When Se at the P position (SeP) in monoclinic Cu2P7 (C2/m) (Wyckoff 8j, (x, y, z) = (0.12, 0.34, 0.17), defect E_f minimized over growth conditions) is calculated with r²SCAN with HSE06 band edges, the defect formation energy at mid-gap is 0.91 eV.